At the DFT-r2SCAN level, Cr1 Hf1 Ta1 in #74 shows a mean-field ordering temperature of 1040 K, a paramagnetic Curie temperature θ_p of -750 K, a bandwidth of spin-wave excitations of 438 meV and a largest spin-wave velocity of 150 km/s.
According to DFT-r2SCAN, Ag1 Cl6 Mn1 Tl2 in #87 has a mean-field ordering temperature of 450 K, a paramagnetic Curie temperature θ_p of 450 K and a bandwidth of spin-wave excitations of 77 meV.
At the DFT-r2SCAN level, NaGdGe2O6 in C2/c shows a mean-field ordering temperature of 7.3 K, a paramagnetic Curie temperature θ_p of -7.3 K, a bandwidth of spin-wave excitations of 0.54 meV, a largest spin-wave velocity of 0.23 km/s and a smallest spin wave velocity of 0.04 km/s.
At the DFT-r2SCAN level, Mo1 Ru2 V3 in #123 shows a mean-field ordering temperature of 191 K, a paramagnetic Curie temperature θ_p of 191 K and a bandwidth of spin-wave excitations of 281 meV.
At the r2SCAN+U level, Ba1 Cr2 Fe1 O8 in #12 shows a mean-field ordering temperature of 48 K and a paramagnetic Curie temperature θ_p of 47 K.
According to DFT-r2SCAN, Cr1 O8 P2 Tl1 in #148 has a mean-field ordering temperature of 204 K, a paramagnetic Curie temperature θ_p of 204 K and a bandwidth of spin-wave excitations of 145 meV.
At the r2SCAN+U level, F5 La1 V1 in #15 shows a mean-field ordering temperature of 1.4 K, a paramagnetic Curie temperature θ_p of 1.4 K and a bandwidth of spin-wave excitations of 0.48 meV.
According to DFT-r2SCAN, NiRh4Cu in P4/mmm has a mean-field ordering temperature of 519 K, a paramagnetic Curie temperature θ_p of 458 K and a bandwidth of spin-wave excitations of 595 meV.
At the r2SCAN+rVV10 level, Be1 Gd1 Rb1 Se3 in #63 shows a mean-field ordering temperature of 9.9 K, a paramagnetic Curie temperature θ_p of -9.5 K, a bandwidth of spin-wave excitations of 0.74 meV and a largest spin-wave velocity of 0.49 km/s.
At the r2SCAN+U level, Ba3 Fe1 O9 Ta2 in #12 shows a mean-field ordering temperature of 4.4 K and a paramagnetic Curie temperature θ_p of -5.6 K.
According to DFT-r2SCAN, Sc2CoP in Amm2 has a mean-field ordering temperature of 432 K, a paramagnetic Curie temperature θ_p of 315 K, a bandwidth of spin-wave excitations of 300 meV and a largest spin-wave velocity of 36 km/s.
According to DFT-r2SCAN, Ga2 Ru1 Sc8 in #12 has a mean-field ordering temperature of 282 K, a paramagnetic Curie temperature θ_p of 282 K and a bandwidth of spin-wave excitations of 181 meV.
According to DFT-r2SCAN, Fe2 Si2 Zr1 in #139 has a mean-field ordering temperature of 2110 K, a paramagnetic Curie temperature θ_p of 1880 K and a bandwidth of spin-wave excitations of 865 meV.
According to r2SCAN+U, Mn5 O8 in #12 has a mean-field ordering temperature of 223 K and a paramagnetic Curie temperature θ_p of -59 K.
According to r2SCAN+U+rVV10, Br6 F1 Li4 Mo1 in #216 has a mean-field ordering temperature of 6.0 K, a paramagnetic Curie temperature θ_p of -18 K, a bandwidth of spin-wave excitations of 2.1 meV and a largest spin-wave velocity of 1.7 km/s.
At the DFT-r2SCAN level, Cr1 La1 O1 S2 in #62 shows a mean-field ordering temperature of 143 K, a paramagnetic Curie temperature θ_p of 143 K and a bandwidth of spin-wave excitations of 40 meV.
At the DFT-r2SCAN level, Mn1 Rb2 Te2 in #72 shows a mean-field ordering temperature of 443 K, a paramagnetic Curie temperature θ_p of -460 K, a bandwidth of spin-wave excitations of 46 meV and a largest spin-wave velocity of 24 km/s.